crystal & space group & method & result \\
\hline
ScPo & #194 & r²SCAN & volume of the conventional unit cell (4 atoms) 113.0 Å³; volume per atom 28.24 Å³ \\
O'3-NaNiO2 & C2/m & HSE06 & volume of the conventional unit cell 78.32 Å³; number of atoms in the cell 8 \\
NiPd2Co & I4/mmm & LDA & volume of the conventional unit cell (Z = 2) 98.07 Å³ \\
SnSiO$_{4}$ & #65 & SevenNet-l3i5 (machine-learned potential) & volume of the conventional unit cell (12 atoms) 121.8 Å³ \\
rock-salt HgTe & Fm-3m & LDA & volume of the conventional unit cell 210.9 Å³; number of formula units Z 4; volume per atom 26.37 Å³ \\
rock-salt ScSb & #225 & r²SCAN+SOC & volume of the conventional unit cell (8 atoms) 203.4 Å³ \\
ScCuBe$_{2}$ & #63 & r²SCAN & volume of the conventional unit cell (16 atoms) 204.3 Å³ \\
CeNiSn & P63/mmc & r²SCAN & volume of the conventional unit cell 135.1 Å³; number of formula units Z 2 \\
HfZrS4 & P-4m2 & PET-OMat-S (machine-learned potential) & volume of the conventional unit cell 124.8 Å³; number of atoms in the cell 6 \\
HfTiMoC2N & Imm2 & HSE06 & volume of the conventional unit cell (Z = 2) 128.2 Å³ \\
K$_{4}$BeAs$_{2}$ & #166 & r²SCAN+rVV10 & volume of the conventional unit cell (hexagonal axes) 706.9 Å³; number of formula units Z 3 \\
RbLiZnTe$_{2}$ & #119 & r²SCAN+rVV10 & volume of the conventional unit cell (Z = 2) 291.1 Å³ \\